crystal  symmetry  case  theory  remark  result
BiSb<sub>3</sub>S<sub>6</sub>  P2<sub>1</sub>/m  -  PET-OMat-S (machine-learned potential)  -  shear modulus (Hill average) 13.55 GPa; Young's modulus (Hill average) 33.70 GPa; Poisson's ratio (Hill average) 0.244
Mn<sub>2</sub>NiZnN  P4/mmm  -  r²SCAN  -  states at the Fermi level per eV per atom of its element (Mn 3d) 0.58; states at the Fermi level per eV per atom of its element (Ni 3d) 0.53; states at the Fermi level per eV per atom of its element (Zn 3d) 0.009; states at the Fermi level per eV per atom of its element (N 2p) 0.082
Rh3Be2As  P-3m1  -  r²SCAN  -  centre of the filled Rh d states -3.56 eV
K<sub>2</sub>Sm<sub>2</sub>NpSe<sub>6</sub>  C2/m  -  r²SCAN+rVV10  -  mean electron effective mass 4.60 m_e
(11-20) Mn<sub>2</sub>Fe<sub>2</sub>Co surface  R3m  3.6 Å thick layer  HSE  -  net magnetic moment 3.08 μB/atom
CH<sub>8</sub>GaN  C2/c  -  r²SCAN+rVV10 shifted to the HSE06 gap  -  refractive index at long wavelengths 1.62; electronic permittivity 2.62; refractive index at 589 nm 1.64; birefringence at long wavelengths 0.052; birefringence at 589 nm 0.057; Abbe number 40
CaZrN<sub>2</sub>  R-3m  under an applied pressure of 1.5 GPa  r²SCAN  -  lowest optical phonon at the zone centre (negative if imaginary) 138.2 cm⁻¹; mean lattice thermal conductivity at 300 K 14.64 W/(m K); lattice thermal conductivity across the c axis at 300 K 16.77 W/(m K); lattice thermal conductivity along the c axis at 300 K 10.38 W/(m K); mean lattice thermal conductivity at 300 K with a single isotope of each element 15.08 W/(m K)
TaW2Mo5  P42/mmc  -  MS1  doubtful: it includes the strain energy of another functional's geometry  formation energy -0.08 eV/atom
Ni2In-type MnFeGe  P63/mmc  -  r²SCAN  -  colour CIELAB (L*) 77; colour CIELAB (a*) 0.00; colour CIELAB (b*) 4; colour CIELAB (C*) 4
V<sub>2</sub>B<sub>2</sub>N<sub>2</sub>(BF<sub>4</sub>)F<sub>3</sub>  P-6c2  -  r²SCAN+U+rVV10  -  formation energy -2.53 eV/atom
ZrRhPdAu  Pmmm  -  r²SCAN  -  reflectance (450 nm) 68 %; reflectance (550 nm) 64 %; reflectance (633 nm) 61 %; reflectance (650 nm) 60 %
(101) Ca<sub>2</sub>Cu<sub>2</sub>Ga surface  Immm  terminated by half a layer of Cu over Ca  r²SCAN  -  tensile surface stress averaged over directions 0.9 N/m
Mg5CdO6  C2/m  Co on Mg's site, site 2a at 0 0 0, in the growth that favours it most  r²SCAN with HSE06 band edges  -  formation energy with Fermi level at valence band top (charge +2) -2.23 eV; formation energy with Fermi level at valence band top (charge +1) -1.58 eV; formation energy with Fermi level at valence band top (charge -1) 4.49 eV
Sr<sub>2</sub>TiTaO<sub>6</sub>  Fm-3m  neutral N interstitial, 30-atom supercell  GGA-PBEsol  -  density of states within about 0.4 eV of the Fermi level 0.300 states/eV per atom
zinc-blende Si<sub>0.5</sub>Ge<sub>0.5</sub>  -  complex formed by a H interstitial and a vacant Si site, ordered alloy structure  HSE  -  transition level above valence band (-2/-3) 1.08 eV; transition level below conduction band (-2/-3) 0.01 eV
RbAg<sub>2</sub>PSe<sub>2</sub>S<sub>2</sub>  C2  -  r²SCAN+rVV10 shifted to the HSE06 gap  -  calculated onset above band gap 1.09 eV; onset of direct absorption at 10 per μm 3.46 eV; direct absorption at 589 nm 0.091 per μm; efficiency of an ideal solar cell 0.5 μm thick by direct absorption 6.1 %
Mn2FeGaO6  P1  -  r²SCAN+U  -  bulk modulus 191 GPa
YNi4ZnSn2  R-3m  -  r²SCAN  -  reflectance (450 nm) 40 %; reflectance (550 nm) 54 %; reflectance (633 nm) 59 %; reflectance (650 nm) 59 %
MgIrLi2  F-43m  -  r²SCAN  -  formation energy -0.14 eV/atom
RuZn<sub>2</sub>Si  -  (10-10)-cut slab, film thickness ~10 Å, plane indexed on the ordered lattice, Fe replacing the outermost Ru atoms  GGA-PBEsol  -  density of states within about 0.2 eV of the Fermi level 0.479 states/eV per atom; spin polarisation near the Fermi level -26.42 %; largest spin moment on one atom 1.542 μB
Ti3GaB4  Pmmm  -  r²SCAN  -  plasma frequency 3.02 eV; rms Fermi velocity 3.58 ×10⁵ m/s; resistivity times mean free path 20.2 ×10⁻¹⁶ Ω m²; lowest plasma frequency 2.50 eV; highest plasma frequency 3.47 eV; resistivity times mean free path along best axis 15.5 ×10⁻¹⁶ Ω m²
Cu<sub>2</sub>HgGeTe<sub>2</sub>S<sub>2</sub>  Fmm2  -  r²SCAN  -  elastic constant (C11) 88.2 GPa; elastic constant (C12) 28.2 GPa; elastic constant (C13) 50.9 GPa; elastic constant (C22) 108 GPa; elastic constant (C23) 45.8 GPa; elastic constant (C33) 77.6 GPa
ZnO(000-1) with a HfW<sub>2</sub> overlayer  -  -  r²SCAN  -  interface energy -4.37 J/m²
BiMgMnO6  P-1  -  HSE  -  electronic permittivity 10.9; refractive index 3.31; birefringence 2.057; reflectance below the gap 0.287; electronic polarisability 18.5 Å³ per formula unit